Simulation summary

r2SCAN gives MoTi$_{2}$ [I4/mmm, #139] a conventional cell volume (Z = 2) of 99.12 Å³.
PBE predicts that Ni$_{2}$OsSi [Fm$\bar{3}$m, #225] has a conventional cell volume (Z = 4) of 192.7 Å³ and a volume per atom of 12.04 Å³.
SevenNet-0 (machine-learned potential) gives Ga$_{2}$Zn$_{6}$Mg [Immm, #71] a conventional cell volume (Z = 2) of 305.2 Å³.
PBE predicts that VLuNaO$_{4}$ [I4mm, #107] has a conventional cell volume (14 atoms) of 160.7 Å³ and a volume per atom of 11.48 Å³.
r2SCAN+U gives Co$_{3}$Zn$_{2}$O$_{8}$ [P$\bar{1}$, #2] a conventional cell volume of 127.3 Å³ and a number of atoms in the cell of 13.
PBE+U predicts that lithium iron silicate [Pmn2$_{1}$, #31] has a conventional cell volume of 170.7 Å³ and a number of formula units Z of 2.
GAM predicts that TiZrGe$_{2}$O$_{8}$ [C222, #21] has a conventional cell volume of 291.3 Å³, a number of formula units Z of 2 and a volume per atom of 12.14 Å³.
r2SCAN predicts that MnTaSb [F$\bar{4}$3m, #216] has a conventional cell volume (12 atoms) of 220.2 Å³ and a volume per atom of 18.35 Å³.
PET-MAD-S 1.6 (machine-learned potential) predicts that GaAl$_{4}$PAs$_{4}$ [R3m, #160] has a conventional cell volume (hexagonal axes) of 671.8 Å³ and a number of formula units Z of 3.
GFN1-xTB (tight binding) gives GeSi$_{2}$ [P3m1, #156] a conventional cell volume of 273.0 Å³ and a number of atoms in the cell of 12.
r2SCAN+U predicts that Sc$_{3}$Co$_{2}$F$_{15}$ [P2/m, #10] has a conventional cell volume (20 atoms) of 319.2 Å³.
r2SCAN+D4 gives marcasite-type chromium diantimonide a conventional cell volume (Z = 2) of 138.2 Å³.
r2SCAN+SOC predicts that Ti2CuAl [Amm2] has a conventional cell volume (Z = 2) of 123.9 Å³.
PBE gives Ni$_{2}$ScSi$_{3}$ [I4/mmm, #139] a conventional cell volume (Z = 4) of 343.4 Å³.
r2SCAN+rVV10 predicts that PbOsCl6 [R-3] has a conventional cell volume (hexagonal axes) of 604.8 Å³ and a number of formula units Z of 3.
r2SCAN+U predicts that lithium hexafluorovanadate(III) [C2/m, #12] has a conventional cell volume (Z = 2) of 206.8 Å³.